Li2MgBr4 in Cmmm, +0.8% uniaxial strain along [010] by HSE06 -> first-shell Br bond distance (max.) 2.785 Å, mean transverse normal strain -0.220 %